First-principles data

Ca4MnTa3N8 in R-3m by DFT-r2SCAN -> absolute value of the spin moment μ_S at the Mn site (SOC included) 3.93 μ_B, total spin moment (SOC included) 4.54 μB per formula unit
Mn2 Pd1 Te4 in No. 227 by r2SCAN+rVV10 -> absolute value of the spin moment μ_S at the Mn site (SOC included) 3.78 μ_B, absolute value of the spin moment μ_S at the Pd site (SOC included) 0.31 μ_B, absolute value of the spin moment μ_S at the Te site (SOC included) 0.15 μ_B, total spin moment (SOC included) 6.45 μB per formula unit
O8 P2 Pa1 V1 in No. 164 by r2SCAN+U -> absolute value of the spin moment μ_S at the Pa site (SOC included) 0.88 μ_B, absolute value of the spin moment μ_S at the V site (SOC included) 2.20 μ_B
Ag1 Mn3 S8 Sn2 in No. 160 by DFT-r2SCAN -> absolute value of the spin moment μ_S at the Mn site (SOC included) 4.03 μ_B
Na2CoU2(C2O4)6·4H2O in No. 2 by r2SCAN+U -> absolute value of the spin moment μ_S at the Co site (SOC included) 2.65 μ_B, absolute value of the spin moment μ_S at the U site (SOC included) 1.65 μ_B, total spin moment (SOC included) 6.81 μB per formula unit
Mn2 Np1 Si2 in No. 139 by DFT-r2SCAN -> absolute value of the spin moment μ_S at the Np site (SOC included) 3.48 μ_B, absolute value of the spin moment μ_S at the Mn site (SOC included) 3.30 μ_B
Ti2Mn2Sn in Cmmm by DFT-r2SCAN -> absolute value of the spin moment μ_S at the Ti site (SOC included) 0.97 μ_B, absolute value of the spin moment μ_S at the Mn site (SOC included) 3.21 μ_B, total spin moment (SOC included) 4.10 μB per formula unit
Mn1 Pd8 Te2 in No. 12 by DFT-r2SCAN -> absolute value of the spin moment μ_S at the Mn site (SOC included) 4.26 μ_B
Cu1 Mg2 O6 Te1 in No. 1 by DFT-r2SCAN -> absolute value of the spin moment μ_S at the Cu site (SOC included) 0.69 μ_B
Fr2 I6 Li1 Mo1 in No. 225 by r2SCAN+U+rVV10 -> absolute value of the spin moment μ_S at the Mo site (SOC included) 2.55 μ_B
CmZrO4 in No. 166 by DFT-r2SCAN -> Cm spin moment magnitude (with SOC) 5.55 μ_B
Cl6 Pd1 U1 in No. 12 by r2SCAN+rVV10 -> absolute value of the spin moment μ_S at the Pd site (SOC included) 0.66 μ_B, absolute value of the spin moment μ_S at the U site (SOC included) 1.10 μ_B
Ce3 Cl3 O6 W1 in No. 176 by r2SCAN+U -> absolute value of the spin moment μ_S at the Ce site (SOC included) 0.93 μ_B, total spin moment (SOC included) 2.97 μB per formula unit
Cr1 Pt1 Rh1 V1 in No. 119 by DFT-r2SCAN -> absolute value of the spin moment μ_S at the V site (SOC included) 1.24 μ_B, absolute value of the spin moment μ_S at the Cr site (SOC included) 2.81 μ_B
Au1 Cs2 F6 in No. 139 by DFT-r2SCAN -> absolute value of the spin moment μ_S at the Au site (SOC included) 0.41 μ_B
F6 Hg2 Ru1 in No. 12 by r2SCAN+rVV10 -> absolute value of the spin moment μ_S at the Ru site (SOC included) 1.46 μ_B